Computed values

tetragonal YCrO4 (yttrium chromate(V)) (No. 98) by GW (G0W0 from r2SCAN) -> VBM splitting between the two spin channels 2.82 eV, abs(E_CBM↑ − E_CBM↓) 0.53 eV, Z factor at the valence band edge 0.65, quasiparticle weight at the conduction band minimum 0.66